Calculated properties

| Compound | Space group | Theory | Remark | Conventional cell volume [Å³] | Number of atoms in the cell |
|---|---|---|---|---|---|
| CeMnFeGe₂ | I4̄m2, no. 119 | r2SCAN meta-GGA | doubtful | 178.9 | 10 |